| crystal | space group | theory | polarization-averaged long-wavelength refractive index | birefringence (ne − no) |
|---|---|---|---|---|
| Ca₂CuIO₂ | R-3m | DFT-PBEsol | 2.140 | -0.081 |
| half-Heusler IrSnTa | - | DFT (LDA) | 4.325 | 0.000 |